With r2SCAN, we obtain for cubic strontium fluoride a theoretical bandgap energy of 7.63 eV. With HSE06, we obtain for NbSBr (I-4m2) a theoretical bandgap energy of 0.74 eV.